According to r2SCAN+rVV10, trigonal Zn₂CaN₂(0001) surface (P3̄m1, no. 164) (remark: about 0.6 eV less on a face of like energy) has an E_vac − E_CBM (semilocal DFT) of 2.77 eV and an E_vac − E_VBM (semilocal DFT) of 4.03 eV.

At the r2SCAN+rVV10 level, double perovskite lanthanum magnesium titanate(010) surface shows an E_vac − E_CBM (semilocal DFT) of 2.85 eV and an E_vac − E_VBM (semilocal DFT) of 6.54 eV.

At the r2SCAN+rVV10 level, the (001) surface of Zn2GeSiN4 (P21) shows an E_vac − E_CBM (semilocal DFT) of 3.34 eV and an E_vac − E_VBM (semilocal DFT) of 6.51 eV.

At the r2SCAN+rVV10 level, the (100) surface of Ho4O4S3 (Amm2) (remark: a learned potential puts a cut that couldn't be used 0.09 J/m² lower; 4f levels left out) shows an E_vac − E_CBM (semilocal DFT) of 2.94 eV and an E_vac − E_VBM (semilocal DFT) of 5.28 eV.